r²SCAN gives La10Ga3As3 (P-62m) an electrons per atom (filled shells, Ga 4p) of 2.2, a band centre from the Fermi level (filled shells, Ga 4p) of -0.95 eV, an electrons per atom (filled shells, As 4s) of 1.5, a band centre from the Fermi level (filled shells, As 4s) of -10.54 eV, an electrons per atom (filled shells, As 4p) of 3.7 and a band centre from the Fermi level (filled shells, As 4p) of -2.73 eV.